Simulation summary

crystal	space group	system	functional	thermoelectric power at 600 K and a carrier density of 1e+18 cm⁻³ [μV K⁻¹]	thermoelectric power at 600 K and a carrier density of 1e+19 cm⁻³ [μV K⁻¹]	thermoelectric power at 600 K and a carrier density of 1e+20 cm⁻³ [μV K⁻¹]
Zn₂GeSiN₄	P2₁, monoclinic	electron transport	HSE06 + SOC	-422	-230	-80